## Cu1 Eu1 P1 (space group P63/mmc)
r2SCAN meta-GGA results
remark: metallic, and in good metals electrons carry most of the heat
B/G ratio: 1.41
longitudinal sound velocity: 4.70 km s⁻¹
shear wave velocity: 2.84 km s⁻¹
average elastic wave velocity v_m: 3.14 km s⁻¹
Debye temp.: 347 K
glass limit of κ_lat: 0.80 W m⁻¹ K⁻¹

## As1 Ba4 Se3 (space group Pm-3m)
r2SCAN+rVV10 results
remark: metallic, and in good metals electrons carry most of the heat
B/G ratio: 1.90
longitudinal sound velocity: 3.67 km s⁻¹
shear wave velocity: 2.04 km s⁻¹
average elastic wave velocity v_m: 2.27 km s⁻¹
Debye temp.: 204 K
glass limit of κ_lat: 0.39 W m⁻¹ K⁻¹

## Ag2 Ge1 S3 Se1 Sr1 (space group P1)
r2SCAN meta-GGA results
B/G ratio: 2.63
longitudinal sound velocity: 3.70 km s⁻¹
shear wave velocity: 1.86 km s⁻¹
average elastic wave velocity v_m: 2.08 km s⁻¹
Debye temp.: 217 K
glass limit of κ_lat: 0.50 W m⁻¹ K⁻¹

## Eu1 O2 S2 Sr1 Zn2 (space group P3m1)
r2SCAN meta-GGA results
B/G ratio: 2.23
longitudinal sound velocity: 4.68 km s⁻¹
shear wave velocity: 2.48 km s⁻¹
average elastic wave velocity v_m: 2.77 km s⁻¹
Debye temp.: 310 K
glass limit of κ_lat: 0.76 W m⁻¹ K⁻¹

## B4 Eu2 Rh5 (space group Fmmm)
r2SCAN meta-GGA results
remark: metallic, and in good metals electrons carry most of the heat
B/G ratio: 1.89
longitudinal sound velocity: 5.67 km s⁻¹
shear wave velocity: 3.16 km s⁻¹
average elastic wave velocity v_m: 3.51 km s⁻¹
Debye temp.: 435 K
glass limit of κ_lat: 1.2 W m⁻¹ K⁻¹

## Au1 Ca2 P1 (space group Fm-3m)
r2SCAN meta-GGA results
B/G ratio: 1.77
longitudinal sound velocity: 4.28 km s⁻¹
shear wave velocity: 2.43 km s⁻¹
average elastic wave velocity v_m: 2.70 km s⁻¹
Debye temp.: 285 K
glass limit of κ_lat: 0.64 W m⁻¹ K⁻¹

## CeZnGa (space group P63/mmc)
r2SCAN meta-GGA results
remark: metallic, and in good metals electrons carry most of the heat
B/G ratio: 1.24
longitudinal sound velocity: 4.34 km s⁻¹
shear wave velocity: 2.70 km s⁻¹
average elastic wave velocity v_m: 2.98 km s⁻¹
Debye temp.: 316 K
glass limit of κ_lat: 0.69 W m⁻¹ K⁻¹

## Zr2VPd4As4 (space group Pm)
r2SCAN meta-GGA results
remark: metallic, and in good metals electrons carry most of the heat
B/G ratio: 2.38
longitudinal sound velocity: 4.96 km s⁻¹
shear wave velocity: 2.57 km s⁻¹
average elastic wave velocity v_m: 2.88 km s⁻¹
Debye temp.: 330 K
glass limit of κ_lat: 0.83 W m⁻¹ K⁻¹

## K2ZnCr4O14·2H2O (space group P-1)
r2SCAN meta-GGA results
B/G ratio: 2.48
longitudinal sound velocity: 3.85 km s⁻¹
shear wave velocity: 1.97 km s⁻¹
average elastic wave velocity v_m: 2.21 km s⁻¹
Debye temp.: 277 K
glass limit of κ_lat: 0.77 W m⁻¹ K⁻¹

## Al1 B8 Nb2 Zr1 (space group P6/mmm)
r2SCAN meta-GGA results
remark: metallic, and in good metals electrons carry most of the heat
B/G ratio: 1.40
longitudinal sound velocity: 9.03 km s⁻¹
shear wave velocity: 5.46 km s⁻¹
average elastic wave velocity v_m: 6.04 km s⁻¹
Debye temp.: 854 K
glass limit of κ_lat: 2.5 W m⁻¹ K⁻¹

## Ag3Ga (space group Imm2)
r2SCAN meta-GGA results
remark: metallic, and in good metals electrons carry most of the heat
B/G ratio: 3.82
longitudinal sound velocity: 3.70 km s⁻¹
shear wave velocity: 1.63 km s⁻¹
average elastic wave velocity v_m: 1.84 km s⁻¹
Debye temp.: 214 K
glass limit of κ_lat: 0.59 W m⁻¹ K⁻¹

## TiV3Se8 (space group R-3m)
r2SCAN+rVV10 results
remark: metallic, and in good metals electrons carry most of the heat
B/G ratio: 1.95
longitudinal sound velocity: 3.45 km s⁻¹
shear wave velocity: 1.91 km s⁻¹
average elastic wave velocity v_m: 2.12 km s⁻¹
Debye temp.: 228 K
glass limit of κ_lat: 0.53 W m⁻¹ K⁻¹

## Au1 Bi3 O6 (space group P2/m)
r2SCAN meta-GGA results
B/G ratio: 2.88
longitudinal sound velocity: 3.63 km s⁻¹
shear wave velocity: 1.77 km s⁻¹
average elastic wave velocity v_m: 1.99 km s⁻¹
Debye temp.: 238 K
glass limit of κ_lat: 0.64 W m⁻¹ K⁻¹

## Al1 Co2 Cu2 Ga1 Ti2 (space group P-4m2)
r2SCAN meta-GGA results
remark: metallic, and in good metals electrons carry most of the heat
B/G ratio: 1.90
longitudinal sound velocity: 6.12 km s⁻¹
shear wave velocity: 3.41 km s⁻¹
average elastic wave velocity v_m: 3.79 km s⁻¹
Debye temp.: 481 K
glass limit of κ_lat: 1.3 W m⁻¹ K⁻¹

## Bi1 Sb2 Sc3 (space group Immm)
r2SCAN+rVV10 results
remark: metallic, and in good metals electrons carry most of the heat
B/G ratio: 1.75
longitudinal sound velocity: 4.42 km s⁻¹
shear wave velocity: 2.52 km s⁻¹
average elastic wave velocity v_m: 2.80 km s⁻¹
Debye temp.: 283 K
glass limit of κ_lat: 0.60 W m⁻¹ K⁻¹

## As1 Ni5 Si1 (space group P4/mmm)
r2SCAN meta-GGA results
remark: metallic, and in good metals electrons carry most of the heat
B/G ratio: 2.76
longitudinal sound velocity: 6.06 km s⁻¹
shear wave velocity: 3.00 km s⁻¹
average elastic wave velocity v_m: 3.36 km s⁻¹
Debye temp.: 443 K
glass limit of κ_lat: 1.3 W m⁻¹ K⁻¹

## Ag2 Au1 La6 (space group P-3m1)
r2SCAN meta-GGA results
remark: metallic, and in good metals electrons carry most of the heat
B/G ratio: 2.80
longitudinal sound velocity: 2.94 km s⁻¹
shear wave velocity: 1.45 km s⁻¹
average elastic wave velocity v_m: 1.63 km s⁻¹
Debye temp.: 155 K
glass limit of κ_lat: 0.33 W m⁻¹ K⁻¹

## Ba1 Mg1 Rh2 (space group R-3m)
r2SCAN meta-GGA results
remark: metallic, and in good metals electrons carry most of the heat
B/G ratio: 2.51
longitudinal sound velocity: 4.00 km s⁻¹
shear wave velocity: 2.04 km s⁻¹
average elastic wave velocity v_m: 2.28 km s⁻¹
Debye temp.: 233 K
glass limit of κ_lat: 0.53 W m⁻¹ K⁻¹

## Sc2Ir4GaSi3 (space group P-4m2)
r2SCAN meta-GGA results
remark: metallic, and in good metals electrons carry most of the heat
B/G ratio: 4.40
longitudinal sound velocity: 4.93 km s⁻¹
shear wave velocity: 2.06 km s⁻¹
average elastic wave velocity v_m: 2.33 km s⁻¹
Debye temp.: 275 K
glass limit of κ_lat: 0.79 W m⁻¹ K⁻¹

## Mn1 O6 Sb2 Se1 (space group C2/c)
r2SCAN+U results
B/G ratio: 1.77
longitudinal sound velocity: 3.48 km s⁻¹
shear wave velocity: 1.97 km s⁻¹
average elastic wave velocity v_m: 2.19 km s⁻¹
Debye temp.: 264 K
glass limit of κ_lat: 0.68 W m⁻¹ K⁻¹

## vacancy-ordered double perovskite cesium titanium(IV) chloride
r2SCAN+rVV10 results
B/G ratio: 1.92
longitudinal sound velocity: 2.85 km s⁻¹
shear wave velocity: 1.58 km s⁻¹
average elastic wave velocity v_m: 1.76 km s⁻¹
Debye temp.: 170 K
glass limit of κ_lat: 0.35 W m⁻¹ K⁻¹

## As1 Li1 Mg1 (space group F-43m)
r2SCAN meta-GGA results
B/G ratio: 1.24
longitudinal sound velocity: 5.91 km s⁻¹
shear wave velocity: 3.69 km s⁻¹
average elastic wave velocity v_m: 4.06 km s⁻¹
Debye temp.: 449 K
glass limit of κ_lat: 1.0 W m⁻¹ K⁻¹

## TiNbO4 (space group Cm)
r2SCAN+U results
B/G ratio: 2.26
longitudinal sound velocity: 8.26 km s⁻¹
shear wave velocity: 4.36 km s⁻¹
average elastic wave velocity v_m: 4.87 km s⁻¹
Debye temp.: 648 K
glass limit of κ_lat: 1.9 W m⁻¹ K⁻¹

## Ti4C3S (space group P63/mmc)
r2SCAN meta-GGA results
remark: metallic, and in good metals electrons carry most of the heat
B/G ratio: 1.32
longitudinal sound velocity: 9.61 km s⁻¹
shear wave velocity: 5.90 km s⁻¹
average elastic wave velocity v_m: 6.52 km s⁻¹
Debye temp.: 865 K
glass limit of κ_lat: 2.4 W m⁻¹ K⁻¹